Computed values

Q: What does r2SCAN+U shifted to the HSE06 gap give for CoF5Mg [Immm, No. 71]?
A: The refractive index at 589 nm (along a) is 1.52, the refractive index at 589 nm (along b) is 1.52 and the refractive index at 589 nm (along c) is 1.56.

Q: What does HSE06 hybrid DFT give for the (101) surface of NbP2S8 [P-4n2] (ending in S (out of PS) over P, from the bulk band edges)?
A: The surface ionization energy is 6.2 eV.

Task: estimate the HSE06 hybrid DFT result for a Cd2HgS2Se(100) slab [Cmc21, No. 36] (12.6 Å thick).
Answer: surface ionization energy 6.3 eV

Task: estimate the MACE-MPA-0 (machine-learned potential) result for AgFeO6Ta [P312, No. 149].
Answer: volume 12 Å³/atom

Task: estimate the BEEF-vdW result for Cu2HgIn2S2Se3 [Cm, No. 8].
Answer: calculated band gap 0.0 eV

Task: estimate the r2SCAN+rVV10 result for Na3Li2SrNbNiAs4 [P1].
Answer: net moment 0.0 μB/atom

Task: estimate the r2SCAN meta-GGA result for B2Ir2RhY [Cmmm, No. 65].
Answer: states at the Fermi level 0.32 per eV per atom

Q: What does r2SCAN meta-GGA give for As4O11Yb4 [P1, No. 1]?
A: The states at the Fermi level per eV per atom of its element (Yb 5d) is 0.035, the states at the Fermi level per eV per atom of its element (Yb 4f) is 2.77, the states at the Fermi level per eV per atom of its element (As 4s) is 0.006, the states at the Fermi level per eV per atom of its element (As 4p) is 0.11 and the states at the Fermi level per eV per atom of its element (O 2p) is 0.044.

Task: estimate the DFT (PBEsol) result for a neutral scandium vacancy (V_Sc) (next to 4 S and 2 Se) in ordered ScSe0.25S0.75 [Pm-3m, No. 221] (32-atom simulation cell).
Answer: density of states within about 0.4 eV of the Fermi level 0.519 states/eV per atom

Task: estimate the HSE06 hybrid DFT result for Bi6O20SrV4 [P-1, No. 2].
Answer: net moment 0.0 μB/atom

Q: What does r2SCAN meta-GGA give for Nb2PdTa8 [C2/m, No. 12]?
A: The elastic constant (C46) is 2.3 GPa.

Q: What does r2SCAN meta-GGA give for hexagonal ZrP [P63/mmc] (remark: metallic, and in good metals electrons carry most of the heat)?
A: The electronic thermal conductivity by Wiedemann Franz at 300 K is 25 W/(m K), the bulk over shear modulus is 1.65, the longitudinal sound speed is 6.89 km/s, the transverse sound speed is 3.98 km/s, the mean sound speed is 4.42 km/s, the Debye temperature is 496 K and the minimum lattice thermal conductivity is 1.2 W/(m K).

Task: estimate the DFT (PBEsol) result for AsBa2LaO6 [Fm-3m, No. 225].
Answer: volume 15 Å³/atom

Task: estimate the r2SCAN meta-GGA result for RbLi2Mg2F7 [I4/mmm].
Answer: mean electron mass 0.56 m_e

Q: What does r2SCAN meta-GGA give for BaMg3Y2 [P4/mmm, No. 123]?
A: The resistivity times mean free path along worst axis is 31.1 ×10⁻¹⁶ Ω m².

Task: estimate the r2SCAN meta-GGA result for CoHfIrZr [F-43m, No. 216].
Answer: states at Fermi level with spin-orbit coupling 0.47 per eV per atom and cohesive energy with spin-orbit coupling 6.36 eV/atom

Task: estimate the r2SCAN meta-GGA result for AlSnV6 [R-3, No. 148].
Answer: volume 14 Å³/atom

Task: estimate the HSE06 hybrid DFT result for FeInF6 [R-3].
Answer: calculated least direct gap 5.20 eV

Q: What does PET-MAD-S 1.6 (machine-learned potential) give for GaLa2Te [R-3m, No. 166]?
A: The lowest optical phonon at the zone centre (negative if imaginary) is 83.63 cm⁻¹.

Q: What does r2SCAN+rVV10 give for ordered ZnSe0.2S0.8 [I-4m2, No. 119]?
A: The binding energy of a hydrogen-like donor is 36.1 meV, the orbital radius of a hydrogen-like donor is 23.2 Å and the static permittivity that screens a point charge is 8.6.

Q: What does r2SCAN meta-GGA give for a neutral carbon vacancy (V_C) in C3Hf2Ti2 [C2/m, No. 12] (2a site (0, 0, 0), C-rich conditions)?
A: The unrelaxed formation energy is 2.65 eV and the change of net moment is 0.0 μB.

Task: estimate the r2SCAN+U result for CeMgInBr6 [P-31c].
Answer: quadrupole coupling size (In) 12.5 MHz, highest NQR line (In) 2.09 MHz, field gradient Vzz (Br) -10.8 ×10²¹ V/m², field gradient's asymmetry (Br) 0.51, quadrupole coupling size (Br) 80.4 MHz and highest NQR line (Br) 41.9 MHz

Task: estimate the HSE06 hybrid DFT result for Bi2CuRb5 [R-3m, No. 166].
Answer: volume 43 Å³/atom

Q: What does r2SCAN+U+rVV10 give for RbMgMoCl6 [P312]?
A: The quadrupole coupling size (Mg) is 0.459 MHz, the highest NQR line (Mg) is 0.138 MHz, the field gradient Vzz (Mo) is 0.43 ×10²¹ V/m², the field gradient's asymmetry (Mo) is 0.00, the quadrupole coupling size (Mo) is 0.230 MHz and the highest NQR line (Mo) is 0.069 MHz.